Computed values

- Zr2Br5Cl in Amm2: r²SCAN+D3(BJ) unit cell volume 487.6 Å³, number of formula units Z 2
- Al2B4As3P3 in Cm: HSE06 unit cell volume (Z = 2) 368.7 Å³
- tripotassium hexafluorocobaltate in Fm-3m: GGA-PBEsol unit cell volume (40 atoms) 664.9 Å³
- Sc2Ge in Cmcm: r²SCAN unit cell volume (96 atoms) 1993 Å³, volume per atom 20.76 Å³
- CdSiN2 in P-6m2: GGA-PBE unit cell volume 52.38 Å³, number of formula units Z 1
- STe2 in Fmmm: rVV10 unit cell volume 374.7 Å³, number of formula units Z 4
- Li in Fm-3m: LDA unit cell volume (4 atoms) 75.94 Å³, volume per atom 18.99 Å³
- NaI in Fm-3m: GGA-PBEsol unit cell volume 262.9 Å³, number of formula units Z 4, volume per atom 32.87 Å³
- Ba8Pt3Cu in R-3m: optB86b-vdW unit cell volume (hexagonal axes, Z = 3) 1567 Å³
- Y6Mg23Si in Fm-3m: r²SCAN unit cell volume (120 atoms) 2922 Å³
- Ra2ZnWO6 in Fm-3m: r²SCAN unit cell volume 560.8 Å³, number of atoms in the cell 40, volume per atom 14.02 Å³
- CsRb2MnO4 in I-4: r²SCAN unit cell volume 374.1 Å³, number of atoms in the cell 16
- PdIn4 in I4_1/a: PET-OMat-S (machine-learned potential) unit cell volume 497.2 Å³, number of atoms in the cell 20
- Al4PAsSb2 in Pmm2: PET-OMat-S (machine-learned potential) unit cell volume 207.6 Å³, number of formula units Z 1
- BaRh2As2 in P3_221: r²SCAN unit cell volume 324.9 Å³, number of formula units Z 3
- Sr2CoIrIn4 in Amm2: r²SCAN+rVV10 unit cell volume (16 atoms) 374.4 Å³
- NbSnSSe3 in P3m1: optB88-vdW unit cell volume (Z = 1) 142.9 Å³
- MgCdS2 in Cm: PET-MAD-S 1.6 (machine-learned potential) unit cell volume 383.3 Å³, number of formula units Z 4
- 2H delafossite copper(I) chromite: r²SCAN+U unit cell volume (8 atoms) 87.44 Å³
- CsBaCa2Sb2 in P4/nmm: r²SCAN+rVV10 unit cell volume (12 atoms) 476.8 Å³
- Hf2N2AtBr in C2/c: HSE06+D3(BJ) unit cell volume (24 atoms) 543.1 Å³
- TaWMo2Se8 in Pmm2: PBE+D3(BJ) unit cell volume 241.1 Å³, number of formula units Z 1, volume per atom 20.09 Å³
- L10 PdAu: CHGNet 0.3.0 (machine-learned potential) unit cell volume (2 atoms) 33.49 Å³
- rocksalt ytterbium(II) sulfide in Fm-3m: SCAN unit cell volume (Z = 4) 168.4 Å³, volume per atom 21.05 Å³
- Y2CoIr3Ga4 in P-4m2: r²SCAN unit cell volume 175.2 Å³, number of formula units Z 1
- TaReS3Se in P3m1: PBE+D3(BJ) unit cell volume 111.5 Å³, number of formula units Z 1
- Mg2HfTiO6 in P4mm: SevenNet-l3i5 (machine-learned potential) unit cell volume 135.3 Å³, number of atoms in the cell 10
- LaBiAl2O6 in P-3m1: MACE-MPA-0 (machine-learned potential) unit cell volume 133.9 Å³, number of formula units Z 1, volume per atom 13.39 Å³
- Mg3PN3 in P6_3/mmc: r²SCAN unit cell volume 181.1 Å³, number of atoms in the cell 14
- YSbO3 in R3m: GGA-PBEsol unit cell volume (hexagonal axes) 261.0 Å³, number of atoms in the cell 15, volume per atom 17.40 Å³
- MnCo8Ni in P3m1: GGA-PBEsol (remark: doubtful) unit cell volume (Z = 1) 102.5 Å³
- LuTaSe4 in P2/c: HSE03 unit cell volume 294.3 Å³, number of formula units Z 2